formula & symmetry & method & result \\
\hline
In$_2$GeTe$_4$ & I$\bar{4}$, No. 82 & HSEsol & ΔH$_f$ -0.21 eV per atom \\
Sb$_2$Se & P2$_1$/m, No. 11 & r2SCAN+rVV10 & σ$_{abs}$/V for a small spherical nanoparticle in water at λ = 400–700 nm 9.8 μm²/μm³; σ$_{abs}$/V for a small spherical nanoparticle in water at λ = 700–1350 nm 2.8 μm²/μm³ \\
CaMg2Sb2 & Fdd2 & r2SCAN+rVV10 & ΔH$_f$ -0.72 eV per atom \\
Mg$_2$MoO$_4$ & P4$_1$22, No. 91 & r2SCAN+U & Mg c-axis RMS displacement at 298 K 0.075 angstrom; rms vibrational amplitude of magnesium in a direction perpendicular to c at 298 K 0.071 angstrom; Mo c-axis RMS displacement at 298 K 0.058 angstrom; rms vibrational amplitude of molybdenum in a direction perpendicular to c at 298 K 0.061 angstrom; O c-axis RMS displacement at 298 K 0.074 angstrom; rms vibrational amplitude of oxygen in a direction perpendicular to c at 298 K 0.072 angstrom \\